DFT results

[r2SCAN meta-GGA] NdNi₂Sb₂ (I4/mmm): EFG Vzz (Ni) = 0.43 ×10²¹ V/m², electric field gradient asymmetry η at the nickel nucleus = 0.00, absolute value of eQV_zz/h at the nickel nucleus = 1.66 MHz, maximum nickel nuclear quadrupole resonance (NQR) frequency = 0.832 MHz, EFG Vzz (Sb) = 20.7 ×10²¹ V/m², electric field gradient asymmetry η at the antimony nucleus = 0.00
[r2SCAN meta-GGA] Cu₂InF₈ (I422): EFG Vzz (Cu) = -20.2 ×10²¹ V/m², electric field gradient asymmetry η at the copper nucleus = 0.03, absolute value of eQV_zz/h at the copper nucleus = 107 MHz, maximum copper nuclear quadrupole resonance (NQR) frequency = 53.6 MHz, EFG Vzz (In) = 2.62 ×10²¹ V/m², electric field gradient asymmetry η at the indium nucleus = 0.00